formula  symmetry  case  method  remark  result
cubic CdF2(110)/trigonal SiO2(10-10) junction  -  -  r2SCAN+rVV10 with HSE06 band edges  -  valence band discontinuity ΔEv (positive if higher in CdF2) -1.87 eV; conduction band discontinuity ΔEc (positive if higher in CdF2) -4.51 eV
Ga2CrSbO8  Cmmm  -  r2SCAN+U  -  centroid of the Ga-projected phonon DOS 221 cm-1; centroid of the Cr-projected phonon DOS 330 cm-1; centroid of the Sb-projected phonon DOS 230 cm-1; centroid of the O-projected phonon DOS 478 cm-1
Tm4Mn4Sn7  I4/mmm  -  DFT (r2SCAN)  -  average Bader volume of Tm 17.4 Å^3; average Bader volume of Mn 14.9 Å^3; average Bader volume of Sn 29.0 Å^3
Pm-3m ErMg(111) on P63/m AcBr3(10-10)  -  -  r2SCAN+rVV10 with HSE06 band edges  this method failed a lab check: a barrier's change between two metals on one substrate; 4f levels left out  Schottky barrier height for electrons 0.44 eV; Schottky barrier height for holes 4.49 eV
SrPd2Cu3  P6/mmm  -  DFT (r2SCAN)  -  Drude plasma frequency 5.20 eV; root mean square (RMS) electron velocity on the Fermi surface 7.67 ×10⁵ m/s; resistivity–mean free path product (ρλ) 14.6 ×10⁻¹⁶ Ω m²
Ba3Al2F12  Pnnm  -  DFT (r2SCAN)  -  high-frequency dielectric constant 2.28; ionic dielectric constant 7.96; optical refractive index 1.51; n_max − n_min 0.004; optical reflectivity at photon energies below Eg 0.041; electronic polarizability 17.0 Å³ per formula unit
amorphous Mg58Al34Si8 oxide  -  -  hybrid DFT (HSE06)  a learned potential made the glass  computed band gap including tail states 4.762 eV
Dy2Ni2In  P4/mbm  -  r2SCAN+rVV10  -  mass per unit volume 9.61 g cm⁻³; ΔE vs. competing phases 25 meV per atom; density of states at the Fermi level 0.58 per eV per atom
Fe2Mo3O12  Pbcn  -  r2SCAN+U  -  principal EFG component Vzz at the Fe site 0.50 ×10²¹ V/m²; (Vxx − Vyy)/Vzz at the Fe site 0.29
CsCl-type NdCd(100) on top of orthorhombic FeAl3Si2(001)  -  -  r2SCAN+rVV10  -  ideal work of separation 2.98 J/m^2; minimum interfacial distance 2.83 Å; contact potential difference Φ(NdCd) − Φ(FeAl3Si2) -1.79 eV
TaW4Mo4  I4/mmm  -  DFT (r2SCAN)  -  bulk elastic modulus 286 GPa
NiPd6Sb (311)  Fm-3m  -  DFT (r2SCAN)  -  surface formation energy 1.48 J/m^2
Ti5Cd3  Cmmm  -  DFT (PBEsol)  -  Debye temperature ΘD from the average sound velocity 333.2 K
FeCo2Al4  I4/mmm  -  DFT (r2SCAN)  -  largest local moment 1.49 μB; magnetization 0.03 T; abs((N_↑ − N_↓)/(N_↑ + N_↓)) at EF 48 %
Rb5CuO2Te  P4/mmm  -  r2SCAN+rVV10  -  mean on-site interatomic force constant (IFC) for Rb 32 N/m; mean on-site interatomic force constant (IFC) for Cu 216 N/m; mean on-site interatomic force constant (IFC) for O 135 N/m; mean on-site interatomic force constant (IFC) for Te 39 N/m
NpAlGa  P6/mmm  +3.6% biaxial strain in the (0001) plane, other dimensions held  HISS  -  near-Fermi-level density of states (DOS, window half-width ≈ 0.4 eV) 0.526 states/eV per atom; spin polarisation in the vicinity of the Fermi level 23.44 %; maximum atom-resolved spin moment 3.801 μB
La2Ni5C3  P4/mbm  -  DFT (r2SCAN)  -  Im ε_inter at ħω = 0.5 eV 60; Im ε_inter at ħω = 0.75 eV 33; Im ε_inter at ħω = 1 eV 26; Im ε_inter at ħω = 1.25 eV 26; Im ε_inter at ħω = 1.5 eV 22; Im ε_inter at ħω = 2 eV 13
Sc3GaO6  R-3  antisite Ga on the Sc sublattice (Ga_Sc)  r2SCAN with HSE06 band edges  further charges may be stable  E(1+/0) - E_VBM 0.89 eV; E_CBM - E(1+/0) 5.37 eV
ordered Rb0.5Na0.5MgBi  P4mm  -  PBEsol+D3(BJ)  -  computed band-gap energy 0.27 eV
Ti6C4As  Cmcm  -  DFT (r2SCAN)  -  (ρλ)_max (worst transport axis) 69.9 ×10⁻¹⁶ Ω m²
Pb4SnTeS4  R3m  -  r2SCAN+rVV10  -  electron density-of-states effective mass 0.35 m₀; effective density of states for electrons at room temperature 5.2e+18 per cm³; ΔE to next CB 1.07 eV; effective mass (holes) 0.15 m₀; valence band DOS mass 0.35 m₀; valence band effective density of states Nv at room temperature 5.1e+18 per cm³
AgAlSe2  R-3m  -  DFT (PBEsol)  -  frequency of the lowest Γ-point optical mode (negative values denote imaginary frequencies) 50.34 cm-1
KPrGeS4  P21  -  r2SCAN+rVV10  -  electron effective mass along b 0.61 m₀; electron mass 3° off the a-axis 1.3 m₀; me* (3° from c*) 14 m₀
Ti2TaAuC  P4/mmm  -  DFT (r2SCAN)  -  average titanium spin moment with its induced spin polarisation included 0.48 μB